- Sr2BiNbO6 (space group I4/m): PBEsol unit-cell volume (Z = 2) 291.5 Å³
- Na2Pt3P (space group R-3m): r2SCAN unit cell volume (hexagonal axes) 293.2 Å³, number of atoms in the cell 18
- AgNi2Cu3 (space group P6/mmm): AM05 unit cell volume (Z = 1) 76.23 Å³, volume per atom 12.70 Å³
- Fe4As4Sb3P (space group Cm): r2SCAN unit-cell volume 395.9 Å³, number of atoms in the cell 24, volume per atom 16.50 Å³
- SiC (space group P3m1): Tersoff (force field) conventional cell volume (Z = 5) 97.98 Å³
- Mo3N2 (space group P63/mmc): vdW-DF-cx volume of the conventional unit cell 110.8 Å³, number of atoms in the cell 10, volume per atom 11.08 Å³
- AcNiO3 (space group Pm-3m): r2SCAN unit cell volume (5 atoms) 59.00 Å³
- rocksalt CdS (space group Fm-3m): HSEsol cell volume V 156.6 Å³, number of atoms in the cell 8
- Tl3NbS4 (space group I-43m): PBE volume of the conventional unit cell (Z = 2) 478.7 Å³
- Pa2AsS (space group R-3m): r2SCAN volume of the conventional unit cell (hexagonal axes, Z = 3) 269.3 Å³
- tetragonal NaNbO3 (space group P4/mbm): PBE cell volume V 121.5 Å³, number of formula units Z 2
- CrWCu8 (space group P2/m): r2SCAN+rVV10 unit cell volume (10 atoms) 119.0 Å³
- AgAlSTe (space group I212121): r2SCAN cell volume V 410.2 Å³, number of formula units Z 4
- LuNiGa5 (space group P4/mmm): r2SCAN unit cell volume (7 atoms) 116.0 Å³, volume per atom 16.57 Å³
- KCuH2 (space group C2/c): r2SCAN cell volume (Z = 4) 252.5 Å³
- beta-PbO (space group Pbcm): MACE-MPA-0+D3(BJ) (machine-learned potential) cell volume (Z = 4) 155.1 Å³